{"formula": "In (101)/BP (111)A stack, fit 3", "xc": "r2SCAN+rVV10", "remark": "this method failed a lab check: work of separation", "work of separation [J/m²]": 1.95}
{"formula": "Fd-3m Ge(100) on F-43m SiC(110)", "xc": "r2SCAN+rVV10", "work of separation [J/m²]": 2.26, "shortest distance across [Å]": 2.01, "interface dipole [eV]": -0.58}
{"formula": "Al (100)/body-centered cubic W (100) stack", "xc": "r2SCAN+rVV10", "work of separation [J/m²]": 4.85, "shortest distance across [Å]": 2.64, "contact potential [eV]": -0.05}
{"formula": "MgPd (111)/Sr₃P₄ (010) stack", "xc": "r2SCAN+rVV10", "remark": "this method failed a lab check: work of separation", "work of separation [J/m²]": 1.46}
{"formula": "Pnma TiSi(001) on P63/m Sr3GaN3(0001)", "xc": "r2SCAN+rVV10", "remark": "this method failed a lab check: work of separation", "work of separation [J/m²]": 1.88}
{"formula": "Mo(110) on HfSiO4(100) (zircon structure)", "xc": "r2SCAN+rVV10", "remark": "this method failed a lab check: a work of adhesion's change between two substrates", "work of separation [J/m²]": 1.26, "work of adhesion (at most twice the metal's surface energy) [J/m²]": 1.26, "contact angle [degrees]": 129}
{"formula": "CuTe (001)/GaGeTe (0001) stack", "xc": "r2SCAN+rVV10", "remark": "this method failed a lab check: work of separation", "work of separation [J/m²]": 0.24}
{"formula": "F-43m GaSb(100) on Fm-3m MgSe(100)", "xc": "r2SCAN+rVV10", "work of separation [J/m²]": 0.37, "shortest distance across [Å]": 2.69, "interface dipole [eV]": 0.74}
{"formula": "TbN (100)/SrTiO₃ (100) stack", "xc": "r2SCAN+rVV10", "work of separation [J/m²]": 1.41, "shortest distance across [Å]": 2.00, "interface dipole [eV]": -1.37}
{"formula": "Fm-3m CaF2(111) on P63mc GaN(0001)A", "xc": "r2SCAN+rVV10", "work of separation [J/m²]": 1.26, "shortest distance across [Å]": 1.97, "interface dipole [eV]": 0.817}
{"formula": "NbAu₂ (11-20)/NbGa₃ (001) stack", "xc": "r2SCAN+rVV10", "work of separation [J/m²]": 3.60, "shortest distance across [Å]": 2.58, "contact potential [eV]": 0.78}
{"formula": "MnAs (10-11)/GeSb₂Te₄ (0001) stack", "xc": "r2SCAN+rVV10", "remark": "this method failed a lab check: work of separation", "work of separation [J/m²]": 0.825}
{"formula": "Pm-3m TiTc(110) on P4/nmm CaHI(001)", "xc": "r2SCAN+rVV10", "remark": "this method failed a lab check: work of separation", "work of separation [J/m²]": 0.52}
{"formula": "GeSb₂Te₄ (0001)/Bi₂O₂Se (103) stack", "xc": "r2SCAN+rVV10", "work of separation [J/m²]": 0.38, "shortest distance across [Å]": 3.19, "interface dipole [eV]": -0.01}
{"formula": "Al (100)/tetragonal GeO₂ (100) stack", "xc": "r2SCAN+rVV10", "remark": "this method failed a lab check: work of separation", "work of separation [J/m²]": 3.13}
{"formula": "GaAs (100)/monoclinic Al₂O₃ (100) stack", "xc": "r2SCAN+rVV10", "work of separation [J/m²]": 0.51, "shortest distance across [Å]": 2.12, "interface dipole [eV]": 0.99}
{"formula": "film of Fe (110) on Ga₂O₃ (11−20) (corundum structure)", "xc": "r2SCAN+rVV10", "remark": "this method failed a lab check: a work of adhesion's change between two substrates", "work of separation [J/m²]": 2.18, "work of adhesion (at most twice the metal's surface energy) [J/m²]": 2.18, "contact angle [degrees]": 103}
{"formula": "TiSi₂ (111) (Fddd)/Sc₂C (0001) stack", "xc": "r2SCAN+rVV10", "work of separation [J/m²]": 2.91, "shortest distance across [Å]": 2.62, "contact potential [eV]": 0.36}
{"formula": "Pmmn Cu3Al(001) on P63/mmc SrCuAs(0001)", "xc": "r2SCAN+rVV10", "remark": "this method failed a lab check: work of separation", "work of separation [J/m²]": 1.18}
{"formula": "Ca₂Nb₂O₇ (110)/MgTe₂O₅ (001) stack", "xc": "r2SCAN+rVV10", "work of separation [J/m²]": 0.589, "shortest distance across [Å]": 2.00, "interface dipole [eV]": 0.257}
{"formula": "Mo (100)/YPO₄ (110) stack", "xc": "r2SCAN+rVV10", "remark": "this method failed a lab check: work of separation", "work of separation [J/m²]": 1.36}
{"formula": "AuSn (10-10)/InPS₄ (100) stack", "xc": "r2SCAN+rVV10", "remark": "this method failed a lab check: work of separation", "work of separation [J/m²]": 0.60}
{"formula": "Ag (110)/Ag₂SO₄ (011) stack, fit 2", "xc": "r2SCAN+rVV10", "remark": "this method failed a lab check: work of separation", "work of separation [J/m²]": 1.40}
{"formula": "rhombohedral GeTe (11-20)/Lu₂WO₆ (001) stack", "xc": "r2SCAN+rVV10", "work of separation [J/m²]": 0.860, "shortest distance across [Å]": 1.86, "interface dipole [eV]": 1.01}